First-principles data

Crystal & Space group & Case & Theory & CO adsorption energy (HSE06+D4) [eV] \\
\hline
orthorhombic Ba$_2$ZnP$_2$ & Ibam, no. 72 & (1 0 0)-oriented surface & the study of adsorption in HSE06+D4 (starting from r2SCAN's structures) & -0.41 \\